[DFT-r2SCAN] LaAg₃Zn₂ (space group P6/mmm, No. 191): distance to the convex hull = 33 meV per atom, energy of cohesion = 2.81 eV per atom, N(E_F) = 0.52 per eV per atom, bare Sommerfeld coefficient = 7.32 mJ/(mol K²), density = 8.23 g/cc
[DFT-r2SCAN] LaCoAg (space group C2/m): distance to the convex hull = 134 meV per atom, energy of cohesion = 3.89 eV per atom, N(E_F) = 0.55 per eV per atom, bare Sommerfeld coefficient = 3.93 mJ/(mol K²), density = 7.78 g/cc
[DFT-r2SCAN] Zr₃Ni₄ (space group R3̄, No. 148): distance to the convex hull = 32 meV per atom, energy of cohesion = 5.52 eV per atom, N(E_F) = 0.56 per eV per atom, bare Sommerfeld coefficient = 9.17 mJ/(mol K²), density = 7.83 g/cc
[DFT-r2SCAN] MnTiN₂ (space group I4₁/amd, No. 141): distance to the convex hull = 30 meV per atom, energy of cohesion = 5.61 eV per atom, N(E_F) = 0.30 per eV per atom, bare Sommerfeld coefficient = 2.84 mJ/(mol K²), density = 5.68 g/cc